DFT results

## HfZrPd2Cu2Ga2 (space group P-4m2)
r2SCAN meta-GGA results
unscreened plasma energy of free electrons: 3.99 eV
lowest plasmon: 14.06 eV
sunlight absorbed by an opaque piece: 49 %
daylight through a 10 nm film: 31 %
width of hyperbolic range: 0.00 eV
mean interband ε2 from 800 to 2500 nm: 25

## Al3CuHf3Ge2 (space group P-62m, hexagonal)
r2SCAN meta-GGA results
unscreened plasma energy of free electrons: 1.70 eV
lowest plasmon: 17.92 eV
sunlight absorbed by an opaque piece: 44 %
daylight through a 10 nm film: 18 %
width of hyperbolic range: 0.00 eV
mean interband ε2 from 800 to 2500 nm: 40

## GaRuV2 (space group F-43m, cubic)
r2SCAN meta-GGA results
unscreened plasma energy of free electrons: 2.65 eV
lowest plasmon: 15.96 eV
sunlight absorbed by an opaque piece: 43 %
daylight through a 10 nm film: 10 %
mean interband ε2 from 800 to 2500 nm: 14

## Sc2Y3S7 (space group Cm, monoclinic)
r2SCAN meta-GGA results
unscreened plasma energy of free electrons: 2.10 eV
least unscreened plasma energy over polarisations: 0.79 eV
lowest plasmon: 1.20 eV
interband onset: 0.99 eV
width of clear window above plasmon: 0.00 eV
sunlight absorbed by an opaque piece: 76 %

## Pd2AgSi4 (space group R-3m)
r2SCAN meta-GGA results
unscreened plasma energy of free electrons: 5.58 eV
least unscreened plasma energy over polarisations: 3.70 eV
lowest plasmon: 17.27 eV
plasmonic quality −ε1/ε2 at 633 nm: 0.34
sunlight absorbed by an opaque piece: 39 %
daylight through a 10 nm film: 30 %

## PdSbSe3 (space group P21/m)
r²SCAN+rVV10 results
unscreened plasma energy of free electrons: 2.82 eV
least unscreened plasma energy over polarisations: 2.46 eV
lowest plasmon: 18.55 eV
sunlight absorbed by an opaque piece: 46 %
daylight through a 10 nm film: 22 %
width of hyperbolic range: 0.00 eV

## InRhGd (space group P-62m, hexagonal)
r2SCAN meta-GGA results
unscreened plasma energy of free electrons: 2.69 eV
least unscreened plasma energy over polarisations: 2.11 eV
lowest plasmon: 13.59 eV
sunlight absorbed by an opaque piece: 41 %
daylight through a 10 nm film: 26 %
width of hyperbolic range: 0.00 eV

## Zn2Co4Fe (space group Cmmm, orthorhombic)
r2SCAN meta-GGA results
unscreened plasma energy of free electrons: 6.21 eV
least unscreened plasma energy over polarisations: 5.98 eV
lowest plasmon: 14.20 eV
plasmonic quality −ε1/ε2 at 633 nm: 0.35
sunlight absorbed by an opaque piece: 32 %
daylight through a 10 nm film: 25 %

## Ga4Ir3NiY2 (space group P-4m2, tetragonal)
r2SCAN meta-GGA results
unscreened plasma energy of free electrons: 4.23 eV
least unscreened plasma energy over polarisations: 3.34 eV
lowest plasmon: 15.06 eV
plasmonic quality −ε1/ε2 at 633 nm: 0.15
sunlight absorbed by an opaque piece: 39 %
daylight through a 10 nm film: 25 %

## AuAsTe (space group P-1, triclinic)
r²SCAN+rVV10 results
unscreened plasma energy of free electrons: 4.02 eV
least unscreened plasma energy over polarisations: 1.90 eV
lowest plasmon: 16.29 eV
sunlight absorbed by an opaque piece: 49 %
width of hyperbolic range: 0.17 eV

## Al2RuSc5 (space group Pbam, orthorhombic)
r2SCAN meta-GGA results
unscreened plasma energy of free electrons: 2.32 eV
least unscreened plasma energy over polarisations: 2.00 eV
lowest plasmon: 13.71 eV
plasmonic quality −ε1/ε2 at 633 nm: 0.06
sunlight absorbed by an opaque piece: 44 %
daylight through a 10 nm film: 26 %

## Ga2RhNi (space group P4/mmm, tetragonal)
r2SCAN meta-GGA results
unscreened plasma energy of free electrons: 6.36 eV
least unscreened plasma energy over polarisations: 5.18 eV
lowest plasmon: 17.93 eV
sunlight absorbed by an opaque piece: 42 %
daylight through a 10 nm film: 30 %
width of hyperbolic range: 0.00 eV